According to r2SCAN+rVV10, Ta3RuSe8 in #44 has a Fermi-level density of states of 0.30 per eV per atom.

According to r2SCAN+rVV10, Bi3Eu4 in #220 has a Fermi-level density of states of 1.36 per eV per atom.

At the r2SCAN level, In3RhMg12 in #123 shows a Fermi-level density of states of 0.41 per eV per atom.

According to r2SCAN, RhCoCaSi2 in #119 has a Fermi-level density of states of 0.31 per eV per atom.

At the r2SCAN level, YCe5N6 in #12 shows a Fermi-level density of states of 0.87 per eV per atom.

According to r2SCAN+U, Sr2FeTiO6 in Fm-3m has a Fermi-level density of states of 0.13 per eV per atom.

At the r2SCAN level, W2CoRh5 in Amm2 shows a Fermi-level density of states of 0.48 per eV per atom.

According to r2SCAN, SrIr3Si2 in Imma has a Fermi-level density of states of 0.29 per eV per atom.

According to r2SCAN, In4Pt4La3 in #71 has a Fermi-level density of states of 0.48 per eV per atom.

At the r2SCAN level, AlCo2Zr6 in #71 shows a Fermi-level density of states of 0.87 per eV per atom.

At the r2SCAN level, AgBa2Ge2Si in #69 shows a Fermi-level density of states of 0.15 per eV per atom.

At the r2SCAN level, BiSm2O2 in #139 shows a Fermi-level density of states of 0.13 per eV per atom.

According to r2SCAN, TmPdGa2 in Cmcm has a Fermi-level density of states of 0.35 per eV per atom.

At the r2SCAN level, Cu3Ag2Al2 in C2/m shows a Fermi-level density of states of 0.25 per eV per atom.

At the r2SCAN level, Pd4LaSr3 in #123 shows a Fermi-level density of states of 0.35 per eV per atom.

At the r2SCAN+rVV10 level, Ce2KS6 in #71 shows a Fermi-level density of states of 0.52 per eV per atom.

According to r2SCAN, Sc3Sb in #59 has a Fermi-level density of states of 0.60 per eV per atom.

At the r2SCAN level, ZnLa2Si3 in #187 shows a Fermi-level density of states of 0.20 per eV per atom.

According to r2SCAN+rVV10, MnAg5Cl12 in #12 has a Fermi-level density of states of 0.19 per eV per atom.

At the r2SCAN level, W5V8 in #166 shows a Fermi-level density of states of 0.51 per eV per atom.

At the r2SCAN level, Pt5PdB3 in #12 shows a Fermi-level density of states of 0.30 per eV per atom.

According to r2SCAN, Ti2Hf in #189 has a Fermi-level density of states of 0.77 per eV per atom.

At the r2SCAN level, Y5ScIn4 in P4/mmm shows a Fermi-level density of states of 0.50 per eV per atom.

According to r2SCAN, TiTaPd6 in P4/mmm has a Fermi-level density of states of 0.74 per eV per atom.